DyFeO3 [Pnma] / r²SCAN / unit-cell volume (Z = 4): 223.2 Å³
tetragonal Sr2CuO4 [I4/mmm] / r²SCAN / cell volume V (14 atoms): 181.4 Å³
tetragonal BaCu2O2 [I41/amd] / PET-OMat-S (machine-learned potential) / cell volume V (Z = 4): 340.5 Å³ / volume per atom: 17.02 Å³
TaWS4 [P1] / rVV10 / volume of the conventional unit cell (6 atoms): 115.0 Å³
HfFePdSi2 [I-4m2] / PET-OMat-S (machine-learned potential) / conventional cell volume (10 atoms): 146.3 Å³
orthorhombic InAl2N3 [Pmn21] / PET-MAD-S 1.6+D3(BJ) (machine-learned potential) / unit cell volume: 142.2 Å³ / number of formula units Z: 2
monoclinic Ag8In2Al [C2/m] / r²SCAN / volume of the conventional unit cell (22 atoms): 406.3 Å³
Sn2Te2SeS [Pm] / PET-OMat-S (machine-learned potential) / cell volume: 189.8 Å³ / number of atoms in the cell: 6
MgIr3Si7 [R-3c] / r²SCAN / volume of the conventional unit cell (hexagonal axes, Z = 6): 976.1 Å³
triclinic Bi12NiTa3O28 [P1] / r²SCAN / conventional cell volume: 640.6 Å³ / number of atoms in the cell: 44 / volume per atom: 14.56 Å³
spinel cadmium aluminate / GGA-PBEsol / unit cell volume (Z = 8): 588.4 Å³
trigonal bismuth monoselenide (BiSe) [P-3m1] / r2SCAN+D4 / volume of the conventional unit cell (20 atoms): 602.2 Å³
monoclinic Cd3Zn2Te3Se2 [Cm] / GGA-PBEsol / volume of the conventional unit cell: 579.9 Å³ / number of formula units Z: 2 / volume per atom: 28.99 Å³
monoclinic Nb3PtO8 [Cm] / r²SCAN / cell volume: 335.1 Å³ / number of atoms in the cell: 24
monoclinic KBeAs [C2/m] / r²SCAN / unit cell volume: 293.3 Å³ / number of atoms in the cell: 12 / volume per atom: 24.44 Å³
cubic CuPdAs [F-43m] / r²SCAN / cell volume V (12 atoms): 193.6 Å³ / volume per atom: 16.13 Å³
tetragonal magnesium fluoride / MS2 / cell volume (6 atoms): 64.98 Å³
tetragonal La10OSe14 [I41/acd] / RPBE / unit-cell volume: 5602 Å³ / number of atoms in the cell: 200
tetragonal W3Ni12Ge [P4/mmm] / r²SCAN / cell volume: 183.4 Å³ / number of atoms in the cell: 16
monoclinic HfTiZr4N2 [C2/m] / SevenNet-l3i5 (machine-learned potential) / unit cell volume: 280.3 Å³ / number of formula units Z: 2 / volume per atom: 17.52 Å³
CuAg [Pmma] / optB88-vdW / volume of the unit cell: 59.87 Å³ / number of formula units Z: 2
triclinic Sc2AsPSe8 [P1] / PET-MAD-S 1.6+D3(BJ) (machine-learned potential) / unit cell volume (Z = 1): 305.4 Å³
tetragonal Li2HfPd2Ag [P4/mmm] / r²SCAN / volume of the unit cell (6 atoms): 94.80 Å³ / volume per atom: 15.80 Å³
rock-salt MgSe [Fm-3m] / GGA-PBEsol / unit cell volume (8 atoms): 161.7 Å³ / volume per atom: 20.21 Å³